With r²SCAN, we obtain for RuTa2O7F (Cmmm, orthorhombic) (absolute temperature 600 K) a lattice heat conductivity of 7.0 W m⁻¹ K⁻¹, a κ_lat without phonon-isotope scattering of 7.0 W m⁻¹ K⁻¹, a lattice thermal conductivity at a crystallite size of 100 nm of 5.7 W m⁻¹ K⁻¹, a lattice thermal diffusivity αL of 2.2 mm²/s, a CV of 3.24 MJ/(m³ K) and a mode-heat-capacity-weighted average anharmonic linewidth as a percentage of frequency of 4.9.
With r2SCAN+rVV10, we obtain for MgTiTe (magnesium titanium telluride) (P3m1, trigonal) a formation enthalpy of -0.65 eV atom⁻¹.
Calculations on Na2BiNpSe4 (P2/m) with r2SCAN+rVV10 yield a magnetic moment per atom of 0.00 μB/atom.
With r²SCAN, we obtain for Pb3(IO3)2Cl4 (C2/c, monoclinic) a F_vib including zero-point energy at 50 K of 41 meV per atom, a F_vib including zero-point energy at 100 K of 35 meV per atom, a F_vib including zero-point energy at 200 K of 13 meV per atom, a F_vib including zero-point energy at 298 K of -19 meV per atom, a F_vib including zero-point energy at 600 K of -157 meV per atom and a F_vib including zero-point energy at 1000 K of -397 meV per atom.